Simulation summary

Task: estimate the r2SCAN meta-GGA result for GaRuNbO6 [P-1].
Answer: net magnetisation 0.02 μB per formula unit

Task: estimate the r2SCAN meta-GGA result for Ba₂ThZr₄N₈ [No. 139].
Answer: net magnetisation 0.00 μB per formula unit

Task: estimate the PBEsol+SOC result for HfV₃S₃Se₅ [No. 6] (remark: another spin order may be lower).
Answer: net magnetisation 3.05 μB per formula unit

Q: What does r2SCAN meta-GGA give for Mn₂Os₂O₇ [No. 227] (remark: another spin order may be lower)?
A: The net magnetisation is 12.42 μB per formula unit.

Q: What does HSE06 hybrid DFT give for Fe2N [P-3m1] (remark: other calculations of this phase find no net moment)?
A: The net magnetisation is 6.47 μB per formula unit.

Q: What does r2SCAN meta-GGA give for Mo₃Se₂S₄ [No. 63]?
A: The net magnetisation is 0.00 μB per formula unit.

Task: estimate the DFT-LDA result for Cr2SbTe [P-6m2] (remark: another spin order may be lower).
Answer: net magnetisation 5.65 μB per formula unit

Task: estimate the r2SCAN meta-GGA result for TcMn₂C [No. 194].
Answer: net magnetisation 0.00 μB per formula unit

Q: What does r²SCAN+U give for ZnSc₂CrO₆ [No. 15]?
A: The net magnetisation is 2.0 μB per formula unit.

Task: estimate the r2SCAN meta-GGA result for LaCrO₃ [No. 62].
Answer: net magnetisation 0.00 μB per formula unit

Task: estimate the r2SCAN meta-GGA result for Cu₁₉Sn₁₆ [No. 1].
Answer: net magnetisation 0.00 μB per formula unit

Q: What does vdW-DF-C09 give for CoPdNi [I4mm]?
A: The net magnetisation is 2.76 μB per formula unit.

Q: What does r2SCAN meta-GGA give for Ag₂ZrGa [No. 225]?
A: The net magnetisation is 0.00 μB per formula unit.

Q: What does r2SCAN meta-GGA give for Li₂Pd₂Zn [No. 139]?
A: The net magnetisation is 0.00 μB per formula unit.

Q: What does r2SCAN meta-GGA give for LaPdPtGa₂ [No. 129]?
A: The net magnetisation is 0.00 μB per formula unit.

Task: estimate the r2SCAN meta-GGA result for V₂TaCrNb₂C₆ [No. 5] (remark: not the ground state; doubtful).
Answer: net magnetisation 2.15 μB per formula unit

Task: estimate the HSE06 hybrid DFT result for Dy₂Pt₂BiSb [No. 115] (remark: another spin order may be lower).
Answer: net magnetisation 9.86 μB per formula unit

Task: estimate the r²SCAN+U result for Fe2O3 [P42/ncm].
Answer: net magnetisation 0.00 μB per formula unit

Q: What does r2SCAN meta-GGA give for Mg31Zn8RuO40 [P4/m]?
A: The net magnetisation is 0.00 μB per formula unit.

Task: estimate the r²SCAN+U result for SrCoGeO₄ [No. 9].
Answer: net magnetisation 0.00 μB per formula unit

Task: estimate the r²SCAN+rVV10 result for NbVO4F2 [P3221].
Answer: net magnetisation 0.00 μB per formula unit

Task: estimate the DFT (PBEsol) result for TiW₂CuCo₈ [No. 156] (remark: another spin order may be lower).
Answer: net magnetisation 2.97 μB per formula unit

Q: What does r2SCAN meta-GGA give for VSn₂ [No. 70]?
A: The net magnetisation is 0.00 μB per formula unit.

Task: estimate the PBEsol+SOC result for MgMnAu₂ [No. 123] (remark: other calculations of this phase find no net moment).
Answer: net magnetisation 4.08 μB per formula unit

Q: What does r2SCAN meta-GGA give for In₃B₄ [No. 47]?
A: The net magnetisation is 0.00 μB per formula unit.

Task: estimate the DFT-LDA result for VSeTe [No. 164] (remark: another spin order may be lower).
Answer: net magnetisation 0.59 μB per formula unit

Q: What does r2SCAN meta-GGA give for TaV2B2 [P4/mbm]?
A: The net magnetisation is 0.00 μB per formula unit.

Q: What does HSE06 hybrid DFT give for RaSn₂O₅ [No. 2]?
A: The net magnetisation is 0.00 μB per formula unit.

Q: What does r2SCAN meta-GGA give for Sr₅Cr₂N₆ [No. 15]?
A: The net magnetisation is 0.00 μB per formula unit.

Q: What does r2SCAN meta-GGA give for TiIn₂Sn [No. 123] (remark: the magnetic order is undecided)?
A: The net magnetisation is 0.00 μB per formula unit.

Task: estimate the DFT (PBEsol) result for Fe₂Pt₃Co₃ [No. 99] (remark: another spin order may be lower).
Answer: net magnetisation 11.34 μB per formula unit

Task: estimate the HSE06 hybrid DFT result for FeSeO₄ [No. 31] (remark: not the ground state).
Answer: net magnetisation 4.00 μB per formula unit